Compound & Space group & Case & Functional & Remark & Result \\
\hline
manganese silicide (Mn$_{3}$Si$_{2}$) & R$\bar{3}$m & - & AM05 & - & energy of formation -0.32 eV/atom \\
B20 MnSi & P213 & dilute As solute & r2SCAN & it replaces Si; with a chemical potential of -0.14 eV for the replaced atom & heat of solution from its element 0.62 eV \\
V2GeC & P63/mmc & - & r2SCAN & - & energy of formation -0.54 eV/atom \\
BaY2F8 & C2/m & - & r²SCAN shifted to the HSE06 gap & - & onset of direct absorption at 1 per μm 9.69 eV; theoretical onset above band gap 0.19 eV; onset of direct absorption at 10 per μm 10.51 eV; direct absorption at 589 nm 0.00 per μm; efficiency of an ideal solar cell 0.5 μm thick by direct absorption 0.0 % \\
LaMo2B6 & Immm & - & r2SCAN & - & resistivity times mean free path along worst axis 16.9 ×10⁻¹⁶ Ω m² \\
CaScLi2Ga2 & P-3m1 & +4.5% biaxial strain in the (0001) plane & HSE06 & - & lowest optical phonon at the zone centre (negative if imaginary) 59.03 cm⁻¹ \\
vanadium telluride (V$_{5}$Te$_{4}$) & C2/m & - & HSE06 & - & hole mass in the heaviest direction 0.94 m_e; hole density of states mass 0.28 m_e; effective density of valence states at 300 K 3.7e+18 per cm³ \\
molybdenum silicide (Mo$_{2}$Si) & I4/mcm & isolated Cu solute atom & r2SCAN & - & heat of solution of Cu 0.86 eV; heat of solution of Cu at saturation 0.86 eV; change of volume by one atom of Cu -0.1 Å³; excess of the heat at saturation over that from the element 0.00 eV \\
Sc$_{3}$CSe$_{2}$ & C2/m & - & r2SCAN & - & interband ε2 (0.5 eV) 3.4; interband ε2 (0.75 eV) 1.1; interband ε2 (1 eV) 0.81; interband ε2 (1.25 eV) 1.3; interband ε2 (1.5 eV) 2.0; interband ε2 (2 eV) 2.8 \\
TbMg(110) (Pm$\bar{3}$m)/PbSe(110) (Fm$\bar{3}$m) stack & - & - & r²SCAN+rVV10 & this method failed a lab check: work of separation & work of separation 1.81 J/m² \\
lutetium titanium oxide (Lu$_{2}$TiO$_{5}$) & Cmcm & - & HSE06 & - & theoretical least direct gap 4.95 eV; theoretical band gap with spin-orbit coupling 4.85 eV; density 7.14 g/cm³; energy above competing phases 61 meV/atom \\
CdCuAgGeSe$_{4}$ & I$\bar{4}$ & aluminum at the germanium position & r²SCAN+rVV10 with HSE06 band edges & - & transition level above valence band (0/-1) 0.05 eV; transition level below conduction band (0/-1) 0.76 eV \\
Fe$_{x}$Al$_{1-x}$BO$_{3}$ (x = 0.25) & R$\bar{3}$c & random-alloy phase & r²SCAN+U & - & energy of formation -2.83 eV/atom \\
indium vanadium oxide (InV$_{7}$O$_{18}$) & P$\bar{1}$ & - & r²SCAN+U & - & density 3.04 g/cm³; energy above competing phases 3 meV/atom \\
orthorhombic inverse perovskite Ca$_{3}$SiO & Pnma & lanthanum at the calcium position, 4c (-0.0, 0.25, 0.04) & HSE06 & further charges may be stable & transition level above valence band (+1/0) 0.61 eV; transition level below conduction band (+1/0) 0.00 eV \\
gold gallium germanide (Au$_{6}$GaGe) & P$\bar{1}$ & - & r2SCAN & - & electrons per atom (filled shells, Ge 4s) 1.8; band centre from the Fermi level (filled shells, Ge 4s) -8.48 eV; electrons per atom (filled shells, Ge 4p) 2.8; band centre from the Fermi level (filled shells, Ge 4p) -4.24 eV \\
Ca$_{10}$P$_{6}$O$_{24}$Se & P$\bar{3}$ & - & r2SCAN & - & electron density of states mass 0.93 m_e; effective density of conduction states at 300 K 2.3e+19 per cm³; distance to the next conduction band 1.21 eV; hole mass 16 m_e; hole density of states mass 17 m_e; effective density of valence states at 300 K 1.8e+21 per cm³ \\
nickel platinum hafnium oxide (NiPtHfO$_{6}$) & P4$_{2}$nm & - & HSE06 & - & sizes of the largest moments within atomic spheres (Ni) 1.67 μB; sizes of the largest moments within atomic spheres (Pt) 0.56 μB; sizes of the largest moments within atomic spheres (O) 0.18 μB \\
Y-Ag compound YAg$_{3}$ & Pmmn & - & r2SCAN & - & interband ε2 (0.5 eV) 87; interband ε2 (0.75 eV) 53; interband ε2 (1 eV) 30; interband ε2 (1.25 eV) 22; interband ε2 (1.5 eV) 15; interband ε2 (2 eV) 12 \\
Ca-Ir-Pb compound CaIr$_{2}$Pb$_{7}$ & I4/mmm & - & HSE06 & - & theoretical band gap 0.00 eV \\
amorphous iron-silicon-boron-phosphorus (56 at.% Fe, 16 at.% Si, 16 at.% B and 12 at.% P) & - & - & r2SCAN & a learned potential made the glass & density 6.34 g/cm³ \\
Ti-Al compound TiAl$_{7}$ & Fm$\bar{3}$m & +2% biaxial strain parallel to (001) & r2SCAN & - & density 3.036 g/cm³; mean distance to the nearest neighbour 2.821 Å; shortest distance from Al to its first shell of neighbours 2.821 Å; longest distance from Al to its first shell of neighbours 2.877 Å; strain normal to the (001) plane -2.005 % \\
CuVS2 & P63/mmc & - & r²SCAN shifted to the HSE06 gap & - & refractive index at long wavelengths 4.04; electronic permittivity 16.3; refractive index at 589 nm 3.25; birefringence at long wavelengths 0.671; birefringence at 589 nm 1.033; onset of direct absorption at 1 per μm 0.62 eV \\
bilayer with BiOI on top of GaGeTe & - & - & r²SCAN+rVV10 & - & binding energy 11.8 meV/Å²; spacing 3.83 Å \\